| formula | space group | theory | remark | result |
|---|---|---|---|---|
| CrCe2Cs2Se6 | C2/m, #12 | r2SCAN+rVV10 | - | unit-cell volume 733.0 Å³; number of atoms in the cell 22 |
| Cu2ZnGeS4 | Ama2 | PET-MAD-S 1.6 (machine-learned potential) | - | unit-cell volume (32 atoms) 604.3 Å³ |
| Al3Ir2RhZr3 | P-62m, #189 | DFT-r2SCAN | - | unit-cell volume 155.3 Å³; number of formula units Z 1 |
| GeSiO4 | I-4, #82 | rigid-ion Morse (force field) | doubtful | unit-cell volume 226.4 Å³; number of formula units Z 2; volume per atom 18.87 Å³ |
| Cd3Se2Te | P3m1 | DFT-HSE06 | - | unit-cell volume 186.3 Å³; number of atoms in the cell 6 |
| ZnGeC | P1, #1 | DFT-r2SCAN | - | unit-cell volume (Z = 24) 1184 Å³ |
| Ga5N3As2 | C2 | PET-OMat-S+D3(BJ) (machine-learned potential) | - | unit-cell volume 305.1 Å³; number of formula units Z 2 |
| MgGeO2 | Cmc2_1, #36 | rev-vdW-DF2 | - | unit-cell volume 192.7 Å³; number of formula units Z 4; volume per atom 12.04 Å³ |
| indium(I) bromide | Cmcm, #63 | DFT-r2SCAN | - | unit-cell volume (Z = 4) 260.1 Å³ |
| Ag2Li2O3 | I-4m2, #119 | DFT-r2SCAN | - | unit-cell volume 164.9 Å³; number of atoms in the cell 14; volume per atom 11.78 Å³ |
| full-Heusler AlRu2Ti | - | DFT-PBEsol | - | unit-cell volume (16 atoms) 218.8 Å³; volume per atom 13.67 Å³ |
| In2MgGeSb4 | I-42m, #121 | r2SCAN+rVV10 | - | unit-cell volume (Z = 2) 525.6 Å³ |
| Co6TaGe6 | P6/mmm, #191 | DFT-r2SCAN | - | unit-cell volume 164.0 Å³; number of atoms in the cell 13 |
| Ti2Au2AgLiO6 | Cmcm, #63 | DFT-r2SCAN | - | unit-cell volume 584.6 Å³; number of formula units Z 4 |
| rock-salt zinc selenide | - | DFT-r2SCAN | - | unit-cell volume (8 atoms) 150.3 Å³ |
| FeMn3Ta2 | P6_3/mmc, #194 | DFT-r2SCAN | - | unit-cell volume (Z = 2) 163.0 Å³ |